DFT results

Compound & Space group & Case & Method & Remark & Result \\
\hline
AgGaSeS & Pmm2, No. 25 & superlattice, 1/1 stacking & DFT-r2SCAN & - & formation enthalpy -0.56 eV per atom \\
Sc2Mo4In3C3 & C2/c & - & DFT-r2SCAN & - & electronic DOS at the Fermi energy 0.51 per eV per atom \\
C15H19NO4S & P21 & - & r2SCAN+rVV10 & - & formation enthalpy -0.28 eV per atom \\
BaLu$_2$O$_4$ & Pnma, No. 62 & - & DFT-r2SCAN & - & gravimetric heat capacity (T = 300 K) 0.273 kJ/(kg K) \\
ZnInAsTe & R3m, No. 160 & temp. 300 K & r2SCAN+rVV10 & - & phonon thermal conductivity 12 W/(m K); isotopically pure lattice thermal conductivity 13 W/(m K); lattice contribution to the thermal conductivity with 100 nm grains 5.2 W/(m K); lattice thermal diffusivity α$_L$ 8.8 mm²/s; volumetric specific heat at constant volume 1.41 MJ/(m³ K); heat-capacity-weighted anharmonic phonon linewidth as a percentage of frequency 1.6 \\
Ca2Au4Ga3Ge & P-4m2 & - & DFT-r2SCAN & - & interband part of Im ε(ω) at a photon energy of 3 eV 6.1; interband part of Im ε(ω) at a photon energy of 5 eV 6.1 \\
HfZrCoNi & Amm2, No. 38 & - & DFT-HSE06 & - & computed band gap 0.00 eV \\
Ba$_3$Bi$_2$(PO$_4$)$_4$ & C2/c, No. 15 & lead on the bismuth site (Pb$_\text{Bi}$), at the chemical potential limit most favorable to the defect & r2SCAN with HSE06 band edges & - & energy of defect formation with the Fermi level at the gap centre -0.42 eV \\
spinel zinc indate & - & - & r2SCANh & - & computed E$_g$^dir 2.82 eV; density 6.77 g/cm3; energy above the convex hull of competing phases 32 meV atom⁻¹ \\
Sc2Pd4In3 & P-3m1 & - & DFT-r2SCAN & - & unscreened Drude plasma energy 4.56 eV; smallest principal Drude plasma energy ħω_p 3.69 eV; lowest plasmon frequency 11.93 eV; Q$_{LSP}$ (−ε′/ε″) at 633 nm 0.18; absorptance averaged over the solar spectrum in the opaque limit 43 %; daylight transmission at 10 nm thickness 38 % \\
AcGaAlH & P3m1, No. 156 & - & DFT-r2SCAN & - & distance to the convex hull 0.0 meV atom⁻¹; E$_{coh}$ 3.71 eV per atom; density 6.77 g/cm3; ΔE$_f$ with SOC -0.633 eV per atom \\
Hg2InAlCl4 & Cm & - & DFT-r2SCAN & - & mean atomic volume 31.6 Å³ per atom \\
Hf$_4$S & Pm$\bar{3}$m, No. 221 & - & MACE-MPA-0 (machine-learned potential) & without LO-TO splitting & maximum zone-center phonon frequency (no LO-TO splitting) 393 1/cm \\
Mg$_2$In$_7$ & P$\bar{3}$1m, No. 162 & - & DFT-r2SCAN & - & formation enthalpy -0.04 eV per atom \\
Y$_2$FeO$_4$ & I4/mmm, No. 139 & pressurized to 6 GPa & BEEF-vdW & - & magnetic moment 0.36 μ_B/atom \\
Sr$_5$ZnGa$_6$S$_{15}$ & Ama2, No. 40 & - & DFT-r2SCAN & - & average Bader volume of Sr 19.5 Å^3; average Bader volume of Zn 13.2 Å^3; average Bader volume of Ga 12.2 Å^3; average Bader volume of S 30.3 Å^3 \\